DFT results

cubic Ti₃O₄ (1 0 0) (Pm-3m, cubic)
functional: r2SCAN+rVV10
surface formation energy: 1.30 J/m²